Simulation summary

Within the study of a defect (r2SCAN, against HSE06's band edges), interstitial P in In3Ga5O12 (Ia-3d) is found to have a defect formation energy E$_{f}$ (E$_{F}$ at midgap, most favorable chemical potentials) of -1.75 eV and an interstitial formation energy at mid-gap (elemental reference) of -3.08 eV.
Within r2SCAN meta-GGA, Sr$_{2}$Mg$_{4}$Zn$_{3}$Al (P$\bar{4}$m2, no. 115) is found to have a 400–700 nm absorption cross section per volume of a sphere in water in the small-particle limit of 24 μm²/μm³ and a 700–1350 nm absorption cross section per volume of a sphere in water in the small-particle limit of 3.3 μm²/μm³.
Within HSE06 hybrid DFT, Ba$_{5}$Zn$_{2}$(BO$_{3}$)$_{4}$F$_{2}$ (C2/c, no. 15) is found to have an ε$_{inf}$ of 2.91, an index of refraction of 1.70, an optical birefringence of 0.038, a normal-incidence reflectance below the band gap of 0.068 and an electronic dipole polarizability of 33.6 Å³ per formula unit.
Within r2SCAN meta-GGA, Cr2AlB2 (P4/mbm) is found to have a mean atoms-in-molecules (AIM) basin volume for Cr of 10.0 Å³, a mean atoms-in-molecules (AIM) basin volume for Al of 4.3 Å³ and a mean atoms-in-molecules (AIM) basin volume for B of 10.5 Å³.
Within r2SCAN meta-GGA, LaBiO$_{2}$Se (P2$_{1}$/m, no. 11) is found to have a shear modulus G of 17.1 GPa, a Young's modulus of elasticity of 47.9 GPa, a negative ratio of transverse to axial strain of 0.40, a ρ$_{calc}$ of 7.18 g/cm3, a modulus of hydrostatic compression of 77.2 GPa and a universal elastic anisotropy index of 25.
Within r2SCAN+rVV10, La$_{2}$PTe (R$\bar{3}$m, no. 166) is found to have an E$_{F}$-referenced center of mass of the occupied Te 5s partial DOS of -11.79 eV, a number of 5p electrons per tellurium atom in filled states of 4.4 and an E$_{F}$-referenced center of mass of the occupied Te 5p partial DOS of -3.48 eV.
Within SCAN, LiIrS2 (R-3m) (remark: doubtful: it includes the strain energy of another functional's geometry) is found to have a ΔE$_{f}$ of -0.86 eV/atom.
Within r2SCAN meta-GGA, ScNi$_{2}$Zn (I4/mmm, no. 139) is found to have an electric field gradient V$_{zz}$ at Sc of -0.01 ×10²¹ V/m², an electric field gradient V$_{zz}$ at Ni of -0.06 ×10²¹ V/m², a nickel electric field gradient (EFG) asymmetry parameter of 0.00, a magnitude of e²qQ/h at the Ni site of 0.216 MHz, a highest Ni NQR frequency of 0.108 MHz and an electric field gradient V$_{zz}$ at Zn of -0.14 ×10²¹ V/m².